Compound & Space group & Case & measured & Method & Result \\
\hline
manganese(II) telluride & F-43m & - & MnTe (NiAs type, P63/mmc): ordered moment = 5 μB (for Mn) & TM & density of states within about 0.2 eV of the Fermi level 0.351 states/eV per atom; mean Fermi velocity 1.678 10⁵ m/s; spin polarisation near the Fermi level -66.71 %; largest spin moment on one atom 4.368 μB \\
Fe2CoNiB4 & Amm2 & +1% biaxial strain in the (010) plane, other dimensions held & - & r2SCAN & density of states within about 0.2 eV of the Fermi level 0.366 states/eV per atom; spin polarisation near the Fermi level 29.17 %; largest spin moment on one atom 1.324 μB \\
Sn2NbTiAs2 & P4mm & +3% biaxial strain parallel to (001) & - & PBEsol & density of states within about 0.2 eV of the Fermi level 0.421 states/eV per atom; energy relative to the unstrained cell 26.09 meV/atom; mean in-plane stress, positive in tension 6.673 GPa \\
Ag7Ni & Fm-3m & - & - & SCAN & density of states within about 0.2 eV of the Fermi level 0.283 states/eV per atom \\